Computed values

| Formula | Space group | Theory | Remark | Result |
|---|---|---|---|---|
| LuNiF6 | C2/m, monoclinic | r²SCAN+U | - | average spin moment ms per Ni site including the moments it induces 1 μ_B |
| LiRh | P-6m2, hexagonal | DFT (r2SCAN) | - | average spin moment ms per Rh site including the moments it induces 0.35 μ_B |
| ZnInMoO4 | Imma, orthorhombic | DFT (r2SCAN) | - | average spin moment ms per Mo site including the moments it induces 2.73 μ_B |
| Fe(SO4)2 | C2/m, monoclinic | r²SCAN+U+rVV10 | - | average spin moment ms per Fe site including the moments it induces 4 μ_B |
| YTi6Ge4 | R-3m | DFT (r2SCAN) | - | average spin moment ms per Ti site including the moments it induces 1.02 μ_B |
| CrTiO3(OH) | Pmc2_1, orthorhombic | r²SCAN+U | - | average spin moment ms per Cr site including the moments it induces 3 μ_B |
| BaNdCuO2(BO3) | P4bm, tetragonal | r²SCAN+U | Some of its fitted couplings may be false, so none of these values can be relied on | average spin moment ms per Cu site including the moments it induces 0.80 μ_B |
| Ti2MnPtC | P4/mmm, tetragonal | DFT (r2SCAN) | - | average spin moment ms per Mn site including the moments it induces 2.83 μ_B |
| Cs2EuBr4 | I4/mmm | r²SCAN+U | - | average spin moment ms per Eu site including the moments it induces 6.95 μ_B |
| BiMoO4 | Pnc2, orthorhombic | r²SCAN+U | - | average spin moment ms per Mo site including the moments it induces 1 μ_B |
| TcBr3Cl | Cc, monoclinic | r²SCAN+rVV10 | - | average spin moment ms per Tc site including the moments it induces 3 μ_B |
| BaAg2NiF6 | P2_1/c, monoclinic | r²SCAN+U | - | average spin moment ms per Ni site including the moments it induces 2 μ_B |
| AgMnZrS4 | Imma, orthorhombic | DFT (r2SCAN) | - | average spin moment ms per Mn site including the moments it induces 3.93 μ_B |
| Sr2YFe2AlO7 | Ima2, orthorhombic | DFT (r2SCAN) | - | average spin moment ms per Fe site including the moments it induces 3.87 μ_B |
| YIrO4 | P21/c | DFT (r2SCAN) | - | average spin moment ms per Ir site including the moments it induces 1.7 μ_B |
| FeAt2 | Ibam | r²SCAN+rVV10 | - | average spin moment ms per Fe site including the moments it induces 4 μ_B |
| MgRu2O6 | P42/mnm | DFT (r2SCAN) | - | average spin moment ms per Ru site including the moments it induces 2.21 μ_B |
| CaMoSiO5 | C2/c, monoclinic | r²SCAN+U | - | average spin moment ms per Mo site including the moments it induces 2 μ_B |
| CrFe3B2 | Fmm2, orthorhombic | DFT (r2SCAN) | - | average spin moment ms per Cr site including the moments it induces 0.55 μ_B |
| CsCo2PdCl8 | R-3, rhombohedral | r²SCAN+U+rVV10 | - | average spin moment ms per Co site including the moments it induces 3 μ_B; average spin moment ms per Pd site including the moments it induces 1 μ_B |
| TiAgAu4 | Pmmm, orthorhombic | DFT (r2SCAN) | - | average spin moment ms per Ti site including the moments it induces 0.97 μ_B |
| BaSr2CoO5 | I4/mcm, tetragonal | r²SCAN+U | - | average spin moment ms per Co site including the moments it induces 5 μ_B |
| Sc2IrAl3 | P6_3/mmc, hexagonal | DFT (r2SCAN) | - | average spin moment ms per Sc site including the moments it induces 0.13 μ_B |
| Cd6FeO8 | I4/mmm, tetragonal | r²SCAN+U | - | average spin moment ms per Fe site including the moments it induces 4 μ_B |
| NiRuSbO6 | P-31c, trigonal | DFT (r2SCAN) | - | average spin moment ms per Ni site including the moments it induces 1.9 μ_B; average spin moment ms per Ru site including the moments it induces 2.78 μ_B |
| Li2AgIrCl8 | P-1, triclinic | DFT (r2SCAN) | - | average spin moment ms per Ir site including the moments it induces 0.51 μ_B |
| SrCa2MnBr8 | P2/m, monoclinic | r²SCAN+U+rVV10 | - | average spin moment ms per Mn site including the moments it induces 5 μ_B |
| Mn3CrO8 | R-3m, rhombohedral | r²SCAN+U+rVV10 | - | average spin moment ms per Mn site including the moments it induces 3 μ_B; average spin moment ms per Cr site including the moments it induces 2 μ_B |
| C24H24MnN6O4 | P-1, triclinic | r²SCAN+rVV10 | - | average spin moment ms per Mn site including the moments it induces 5 μ_B |
| CaRuF5 | C2/c, monoclinic | DFT (r2SCAN) | - | average spin moment ms per Ru site including the moments it induces 1 μ_B |
| SrAg2RhF8 | P2/m | DFT (r2SCAN) | - | average spin moment ms per Rh site including the moments it induces 1 μ_B |
| TiAuAl | P6_3/mmc, hexagonal | DFT (r2SCAN) | - | average spin moment ms per Ti site including the moments it induces 0.96 μ_B |